DFT results

Ir3Cu5 (space group #99)
functional: rev-vdW-DF2
remark: doubtful: it includes the strain energy of another functional's geometry
ΔH_f: 0.15 eV atom⁻¹

MgZnLa2In2 (space group #67)
functional: hybrid DFT (HSE06)
remark: doubtful: it includes the strain energy of another functional's geometry
ΔH_f: -0.43 eV atom⁻¹

Rb2PbSn (space group #15)
functional: r2SCAN+rVV10
ΔH_f: -0.35 eV atom⁻¹

Pb2Zn5S7 (space group R3m)
functional: DFT (PBEsol)
ΔH_f: -0.65 eV atom⁻¹

Y6Ni2Zn (space group #71)
functional: DFT (r2SCAN)
ΔH_f: -0.26 eV atom⁻¹

C7H2BrCl2N (space group #14)
functional: r2SCAN+rVV10
ΔH_f: 0.08 eV atom⁻¹

ZnGa2SnN4 (space group #82)
functional: DFT (LDA)
remark: doubtful: it includes the strain energy of another functional's geometry
ΔH_f: -0.47 eV atom⁻¹

LaCrUO6 (space group P-31c)
functional: r2SCAN+U
ΔH_f: -3.18 eV atom⁻¹

Sr3SnO4 (space group #29)
functional: DFT (r2SCAN)
ΔH_f: -2.56 eV atom⁻¹

Ta2GaC MAX phase (space group #194)
functional: SOGGA
ΔH_f: -0.60 eV atom⁻¹

Rb2SnH5F (space group #107)
functional: DFT (LDA)
ΔH_f: -0.62 eV atom⁻¹

SrLaMgFeO6 (space group #146)
functional: r2SCAN+rVV10
ΔH_f: -2.79 eV atom⁻¹

Sc3AlO (space group Pm-3m)
functional: hybrid DFT (HSE06)
remark: doubtful: it includes the strain energy of another functional's geometry
ΔH_f: -1.51 eV atom⁻¹

SrGa2Si4 (space group #36), spin polarisation off
functional: DFT (r2SCAN)
ΔH_f: -0.23 eV atom⁻¹

MgPd7Au4 (space group #123)
functional: DFT (r2SCAN)
ΔH_f: -0.21 eV atom⁻¹

Sr3CuTiO6 (space group #15)
functional: DFT (PBEsol)
ΔH_f: -2.62 eV atom⁻¹

CaLiGa3 (space group I-4m2)
functional: DFT (r2SCAN)
ΔH_f: -0.48 eV atom⁻¹

CsNbN2 (space group Fd-3m)
functional: optB88-vdW
ΔH_f: -1.29 eV atom⁻¹

ScV2Pt9 (space group #123)
functional: DFT (r2SCAN)
ΔH_f: -0.72 eV atom⁻¹

Mn2Co4SbAs (space group P4/mmm)
functional: DFT (r2SCAN)
ΔH_f: -0.17 eV atom⁻¹

Zr6Al7 (space group R-3m)
functional: DFT (r2SCAN)
ΔH_f: -0.56 eV atom⁻¹

Nb2SnB (space group #194)
functional: r2SCAN+rVV10
ΔH_f: -0.50 eV atom⁻¹

RbLiPbSe2 (space group #12)
functional: r2SCAN+rVV10
ΔH_f: -1.06 eV atom⁻¹

RbPt2Se3 (space group R-3m)
functional: DFT (r2SCAN)
ΔH_f: -0.76 eV atom⁻¹